Rb₃Ti₃P₇S₂₅ (P6₃, no. 173) by r²SCAN+rVV10 -> energy separation between the two highest valence bands 0.00 eV
Rb₂Li₄BiSb (Pmm2, no. 25) by r²SCAN+rVV10 -> energy separation between the two highest valence bands 0.45 eV